{"formula": "CuSiAsSe", "sg": "R3m, no. 160", "xc": "SevenNet-l3i5 (machine-learned potential)", "remark": "without LO-TO splitting", "highest phonon wavenumber at q = 0 (without LO–TO splitting) [cm-1]": 351}